Calculated properties

## CsLi2Br3 (P-4m2)
HSE06 results
conventional cell volume: 182.1 Å³
number of formula units Z: 1

## FeCoNiCu (Pmmm)
r²SCAN results
unit cell volume: 44.64 Å³
number of formula units Z: 1